{"formula": "wurtzite boron nitride", "measured": "BN (phase not stated): band gap 6.4 eV (300 K, indirect)", "xc": "rSCAN", "calculated band gap [eV]": 5.74}
{"formula": "LaIr3B2", "sg": "P6/mmm", "measured": "band gap 0 eV (CaCu5 type (hP6), a metal, no gap)", "xc": "DFT (r2SCAN)", "calculated band gap [eV]": 0.00}